| Compound | Space group | Case | Functional | Remark | Result |
|---|---|---|---|---|---|
| rhombohedral Ba2ScBiO6 | #148 | (0001) biaxial strain, ε = +1% | mBEEF | - | computed band gap 2.1 eV |
| monoclinic CsRbCuF6 | #5 | - | r2SCAN | - | energy above hull 91 meV/atom; cohesive energy 3.30 eV/atom; density 3.36 g/cm³ |
| orthorhombic Ta3N5 | - | Sn substitutional on Ta (SnTa), 8f (0, 0.13, 0.56), at equilibrium with the competing phases the host would decompose into | r2SCAN with HSE06 band edges | - | formation energy with Fermi level at valence band top (charge +3) 2.96 eV; formation energy with Fermi level at valence band top (charge +2) 3.74 eV; formation energy with Fermi level at valence band top (charge -1) 4.70 eV |
| LaMgPt | Pnma | - | r2SCAN | - | electrons per atom (filled shells, La 5d) 2.4; band centre from the Fermi level (filled shells, La 5d) -2.38 eV; electrons per atom (filled shells, La 4f) 0.2; band centre from the Fermi level (filled shells, La 4f) -2.05 eV; electrons per atom (filled shells, Pt 5d) 9.1; band centre from the Fermi level (filled shells, Pt 5d) -3.44 eV |
| orthorhombic Sr3AlP3 | #64 | Si substitutional on Al (SiAl) | HSE06 | further charges may be stable | transition level above valence band (+1/0) 1.76 eV; transition level below conduction band (+1/0) 0.03 eV |
| Cs2HgI2F2 | I4/mmm | - | r2SCAN+rVV10 | - | nearest neighbours (Hg–F) 2.55 Å; nearest neighbours (Hg–I) 2.76 Å; nearest neighbours (Cs–F) 3.12 Å |
| monoclinic Ba2Mg5Zn4 | #12 | - | r2SCAN | - | bulk modulus 31 GPa |
| trigonal Mg5ZnS2Te4 | #156 | (0001) biaxial strain, ε = +2.4% | r2SCAN | - | lowest optical phonon at the zone centre (negative if imaginary) 26.10 cm⁻¹ |
| monoclinic Na2CoH2F8 | #12 | - | r2SCAN+U | - | magnetisation 0.085 T |
| hexagonal Hf6AlSn2 | #189 | - | r2SCAN | - | permittivity at 633 nm (ε1) -1.1; permittivity at 633 nm (ε2) 26 |
| hexagonal Zr5Sb3P | #193 | (10-11) face, outermost layer a half layer of Zr2P, subsurface ZrSb, ZrSb, ZrSb, Zr2P and Sb | r2SCAN | - | work function 3.9 eV |
| VMo3Ga2C2 | P3m1 | - | r2SCAN | - | formation energy -0.2 eV/atom |
| orthorhombic Ag14AuTe | #38 | - | r2SCAN | - | states at the Fermi level 0.28 per eV per atom |
| hexagonal ErRhIn | #189 | - | r2SCAN | - | shear modulus 31.3 GPa; Young's modulus 85.9 GPa; Poisson ratio 0.37; density 10.3 g/cm³; hydrostatic bulk modulus 110 GPa; universal anisotropy index 0.61 |
| orthorhombic CrAu5 | #65 | constrained to the WAu5 lattice | MACE-MPA-0 (machine-learned potential) | - | lowest optical phonon at the zone centre (negative if imaginary) 65.97 cm⁻¹ |
| Pd3PtAg | C2/m | - | r2SCAN | - | states at Fermi level with spin-orbit coupling 1.17 per eV per atom |